Computed values

crystal & symmetry & case & theory & remark & result \\
\hline
Al5 Cu1 Ir4 & P4/mmm & - & DFT (r2SCAN) & - & electronic density of states near the Fermi level (within about 0.4 eV) 0.221 states/eV per atom \\
Fe1 In3 Pt12 & P4/mmm & neutral Vac_{Pt} defect (site 3 of 5), 32-atom cell & r²SCAN+rVV10 & - & electronic density of states near the Fermi level (within about 0.4 eV) 0.629 states/eV per atom; spin polarisation of the electronic states near the Fermi level 3.16 %; M_tot per cell 9.775 μ_B; largest single-site spin moment (m_max) 3.610 μ_B \\
TaTi & P4/nmm & 2 + 2 superlattice & WC & - & electronic density of states near the Fermi level (within about 0.4 eV) 1.730 states/eV per atom \\
TiNi6Ge & P4/mmm & neutral Ge vacancy, 32-atom cell & DFT (r2SCAN) & - & electronic density of states near the Fermi level (within about 0.4 eV) 0.791 states/eV per atom \\
face-centered cubic Ti & - & - & DFT (PBEsol) & - & electronic density of states near the Fermi level (within about 0.4 eV) 1.610 states/eV per atom; frequency of the highest optical mode at Γ in the computed cell 235.4 cm⁻¹ \\
IrRh3 & I4/mmm & - & r²SCAN+rVV10 & - & electronic density of states near the Fermi level (within about 0.4 eV) 1.141 states/eV per atom \\
Ag3 Au8 In2 & Cmmm & Ge_{In} defect, 1 in 4 & DFT (LDA) & - & electronic density of states near the Fermi level (within about 0.4 eV) 0.308 states/eV per atom \\
Ti4S5Te3 & Pm & - & r²SCAN+rVV10 & - & electronic density of states near the Fermi level (within about 0.4 eV) 0.353 states/eV per atom \\
Hf4IrZn3 & Pmmm & neutral Zn-on-Hf antisite (next to 8 Zn), 32-atom cell & MS-B86bl & - & electronic density of states near the Fermi level (within about 0.4 eV) 0.526 states/eV per atom \\
As3 Co2 Ni3 Pd1 & Amm2 & - & TM & - & electronic density of states near the Fermi level (within about 0.4 eV) 0.418 states/eV per atom; E_mix (ref. CoNiAs and PdNiAs, both P6̄2m) -5.020 meV/atom \\
pyrite-type RuO₂ & - & Si_{O} defect, 3.12% Si & DFT (PBEsol) & - & electronic density of states near the Fermi level (within about 0.4 eV) 0.536 states/eV per atom \\
Fe1 Mo1 O6 Sr2 & P4/mmm & P4/mmm order with 33% unlike pairs & DFT (PBEsol) & - & electronic density of states near the Fermi level (within about 0.4 eV) 0.379 states/eV per atom; spin polarisation of the electronic states near the Fermi level -18.10 %; largest single-site spin moment (m_max) 2.978 μ_B \\
Ge1 Rh2 Si1 Sr1 & Cm & - & hybrid DFT (HSE06) & - & electronic density of states near the Fermi level (within about 0.4 eV) 0.235 states/eV per atom \\
ordered PdGe₀.₂₅Si₀.₇₅ & Pm & Zn_{Si} defect (site 3 of 3), 1 in 12 & DFT (r2SCAN) & - & electronic density of states near the Fermi level (within about 0.4 eV) 0.245 states/eV per atom \\
Hf1 In3 Nb2 Ti6 & Cmmm & - & HISS & - & electronic density of states near the Fermi level (within about 0.4 eV) 0.649 states/eV per atom; E_mix (ref. Ti₂NbIn and Ti₂HfIn, both P4/mmm) 11.07 meV/atom \\
ordered Hf₀.₇₅Ti₀.₂₅Te₂ & R3̄m & - & MS-B86bl & - & electronic density of states near the Fermi level (within about 0.4 eV) 0.292 states/eV per atom \\
Co1 Ga2 & Cmcm & - & DFT (PBEsol) & - & electronic density of states near the Fermi level (within about 0.4 eV) 0.418 states/eV per atom; polycrystalline shear modulus in the Voigt-Reuss-Hill approximation 66.72 GPa; Young's modulus (Voigt–Reuss–Hill average) 173.8 GPa; polycrystalline Poisson's ratio ν (Hill average) 0.302; longitudinal wave velocity of the polycrystalline aggregate 5.350 km s⁻¹; polycrystalline shear wave velocity 2.848 km s⁻¹ \\
thiospinel NiRh₂S₄ & - & - & DFT (r2SCAN) & - & electronic density of states near the Fermi level (within about 0.4 eV) 0.608 states/eV per atom \\
AuIn2 & Pnma & -3% biaxial strain in the (001) plane, other dimensions held & DFT (r2SCAN) & - & electronic density of states near the Fermi level (within about 0.4 eV) 0.350 states/eV per atom; strain-induced change in total energy 20.19 meV/atom; half-trace of the in-plane stress tensor (compression negative) -5.190 GPa \\
Sc3YN2 & P63/mmc & at 4 GPa & DFT (r2SCAN) & - & electronic density of states near the Fermi level (within about 0.4 eV) 0.696 states/eV per atom \\
HfTiNbN3 & I4mm & - & AM05 & - & electronic density of states near the Fermi level (within about 0.4 eV) 0.403 states/eV per atom \\
Sc6SnGeS4 & C2/m & +2% uniaxial strain along [010], other dimensions held & DFT (r2SCAN) & - & electronic density of states near the Fermi level (within about 0.4 eV) 0.506 states/eV per atom; strain-induced change in total energy 3.388 meV/atom; uniaxial stress (+ tensile, − compressive) 2.620 GPa \\
La1 Si1 Zn1 & P6̄m2 & - & hybrid DFT (HSE06) & - & electronic density of states near the Fermi level (within about 0.4 eV) 0.515 states/eV per atom \\
Al2 Cu4 Ti1 Zn1 & P4/mmm & - & DFT (r2SCAN) & - & electronic density of states near the Fermi level (within about 0.4 eV) 0.389 states/eV per atom \\
Ge2 Ti2 W1 & P4/mbm & neutral Vac_{Ti} defect, 30-atom cell & hybrid DFT (HSE06) & - & electronic density of states near the Fermi level (within about 0.4 eV) 0.352 states/eV per atom \\
Cu1 In1 Nb4 & I422 & - & hybrid DFT (HSE06) & - & electronic density of states near the Fermi level (within about 0.4 eV) 0.673 states/eV per atom \\
Sc1 W5 & P2/m & - & GAM & - & electronic density of states near the Fermi level (within about 0.4 eV) 0.744 states/eV per atom \\
Al1 Ru4 Ta3 & R3̄m & Nb_{Ta} defect (8-fold site), 1 in 12 & DFT (PBEsol) & - & electronic density of states near the Fermi level (within about 0.4 eV) 0.774 states/eV per atom \\
As3 Sc4 Se1 & Pm3̄m & - & WC & - & electronic density of states near the Fermi level (within about 0.4 eV) 0.272 states/eV per atom \\
Cr1 Mg1 O3 & R3̄ & - & hybrid DFT (HSE06) & doubtful: the run may have ended in a false, metastable or unconverged electronic or spin state & electronic density of states near the Fermi level (within about 0.4 eV) 0.151 states/eV per atom; largest single-site spin moment (m_max) 1.963 μ_B \\
NaSrTa2O6 & Cmmm & neutral O interstitial, 30-atom cell & DFT (r2SCAN) & - & electronic density of states near the Fermi level (within about 0.4 eV) 0.096 states/eV per atom \\
ordered Ba₀.₂₅Sr₀.₅Ca₀.₂₅Ir & Pm & 1 + 1 superlattice & DFT (PBEsol) & - & electronic density of states near the Fermi level (within about 0.4 eV) 0.568 states/eV per atom \\